Simulation summary

formula	space group	theory	remark	result
monoclinic C2H3HgClN	P2_1/m	r2SCAN+rVV10	-	unit-cell volume 205.8 Å³; number of atoms in the cell 16
tetragonal CuPN2	I-4m2	r2SCAN meta-GGA	-	unit cell volume (Z = 2) 84.64 Å³
Y2TeSeF2	C2/m	r2SCAN meta-GGA	-	volume of the conventional unit cell 547.2 Å³; number of atoms in the cell 24
kesterite Cu2HgSnSe4	-	HSE06 hybrid DFT	-	unit cell volume 399.4 Å³; number of formula units Z 2; volume per atom 24.96 Å³
trigonal Cd2HgZn3Te6	P31m	r2SCAN meta-GGA	-	unit cell volume (Z = 1) 379.8 Å³
hexagonal Bi(HSO4)3	P6_3	r2SCAN meta-GGA	-	unit cell volume 445.0 Å³; number of atoms in the cell 38
monoclinic ditin trioxide	P2_1/c	r2SCAN meta-GGA	-	cell volume V 306.8 Å³; number of formula units Z 4
monoclinic CsNaPd4As4	C2/m	r2SCAN meta-GGA	-	cell volume 921.6 Å³; number of formula units Z 4; volume per atom 23.04 Å³
TiVSn2O8	Immm	PET-OMat-S+D3(BJ) (machine-learned potential)	-	unit cell volume 272.8 Å³; number of atoms in the cell 24
monoclinic Pt3Ag2Cu2	C2/m	DFT (PBEsol)	-	cell volume (14 atoms) 202.5 Å³
monoclinic CoIn31Sn16Se16	P2	r2SCAN+rVV10	-	cell volume 2055 Å³; number of atoms in the cell 64
tetragonal Ga2AlBP4	I-42m	GFN1-xTB (tight binding)	-	unit-cell volume 309.1 Å³; number of formula units Z 2
Rh2O3(II)-type gallia	-	HSE06 hybrid DFT	-	volume of the conventional unit cell 187.3 Å³; number of formula units Z 4
monoclinic InGa3As2SbP	Pm	DFT (PBEsol)	-	volume of the conventional unit cell 198.5 Å³; number of formula units Z 1; volume per atom 24.82 Å³
orthorhombic digold trioxide	Fdd2	PBEsol+D3	-	volume of the unit cell 522.3 Å³; number of atoms in the cell 40
trigonal Pb3SSe2	P-3m1	WC	-	volume of the unit cell 164.4 Å³; number of formula units Z 1; volume per atom 27.40 Å³
cubic Al5Se8	F-43m	DFT (PBEsol)	-	cell volume 1116 Å³; number of formula units Z 4
C6I6	P21/c	rVV10	-	volume of the conventional unit cell (24 atoms) 599.8 Å³; volume per atom 24.99 Å³
BaMn2Ge2	I4/mmm	SevenNet-l3i5 (machine-learned potential)	doubtful: it relaxed to a cell whose proportions differ from the given one's by over 8%	cell volume (Z = 2) 211.4 Å³
K3Au5In	Imma	DFT (PBE)	-	conventional cell volume (Z = 4) 973.1 Å³
Zr3VO8	Pm-3m	DFT (PBEsol)	-	volume of the conventional unit cell 123.9 Å³; number of atoms in the cell 12
fluorite-type purple gold	-	DFT (PBE)	-	cell volume V 222.5 Å³; number of atoms in the cell 12
tetragonal C12H36Cl2MoP4	I-42m	r2SCAN+rVV10	-	unit-cell volume 1049 Å³; number of atoms in the cell 110; volume per atom 9.540 Å³
AgAsSe3	P212121	r2SCAN+rVV10	-	unit cell volume 523.6 Å³; number of formula units Z 4
monoclinic gallium(II) bromide	Cm	r2SCAN+rVV10	-	unit cell volume 388.4 Å³; number of atoms in the cell 12
monoclinic NbW6	C2/m	DFT-LDA	-	unit cell volume 219.4 Å³; number of formula units Z 2
tetragonal V5FeNi2	P-4m2	r2SCAN meta-GGA	-	volume of the unit cell (Z = 1) 98.08 Å³; volume per atom 12.26 Å³
tetragonal BaMgO2	P4/nmm	PET-OMat-S (machine-learned potential)	-	unit cell volume (Z = 2) 125.6 Å³
monoclinic cadmium metastannate	C2/m	r2SCAN meta-GGA	-	unit cell volume 274.0 Å³; number of atoms in the cell 20
SnGe3Si2N8	Pm	PET-OMAD-S (machine-learned potential)	-	conventional cell volume (14 atoms) 172.5 Å³; volume per atom 12.32 Å³
orthorhombic Ca6Mg3AgAu2	Cmmm	DFT-LDA	-	conventional cell volume (Z = 2) 598.9 Å³
tetragonal Co2TaSi2	I4/mmm	OFR2	-	unit cell volume (10 atoms) 123.8 Å³